1. U3Ta2NbC6 in C2/m: r²SCAN volume of the unit cell 311.3 Å³, number of atoms in the cell 24, volume per atom 12.97 Å³
2. ScNi4Cu in F-43m: OFR2 volume of the unit cell 290.6 Å³, number of formula units Z 4, volume per atom 12.11 Å³